Calculated properties

Q: What does HSEsol give for tetragonal Br₅HgTl₃ [I4/mcm]?
A: The unit cell volume is 1140 Å³ and the number of atoms in the cell is 36.

Task: estimate the r²SCAN+rVV10 result for monoclinic Cs₃CuO₃ [C2/m].
Answer: unit cell volume 614.9 Å³ and number of formula units Z 4

Task: estimate the OFR2 result for monoclinic Cr₂MoTi₂W [C2/m].
Answer: unit cell volume 178.6 Å³, number of formula units Z 2 and volume per atom 14.88 Å³

Q: What does PBEsol give for tetragonal BLiO₄Si [I-4]?
A: The unit cell volume is 132.8 Å³ and the number of formula units Z is 2.

Task: estimate the PBEsol result for orthorhombic AlGa₂Sb₃ [C222₁].
Answer: unit cell volume (24 atoms) 690.0 Å³

Task: estimate the r2SCAN result for La3Ag4Al4 [Immm].
Answer: unit cell volume (Z = 2) 519.9 Å³

Q: What does PBEsol give for tetragonal N₂SrZr [P4/nmm]?
A: The unit cell volume is 133.6 Å³ and the number of atoms in the cell is 8.

Q: What does r2SCAN give for orthorhombic Ce₂N₃Y [Immm]?
A: The unit cell volume is 189.7 Å³ and the number of formula units Z is 2.